## Hf2V2C3N in Pmmm
PBEsol results
cell volume V (Z = 1): 84.53 Å³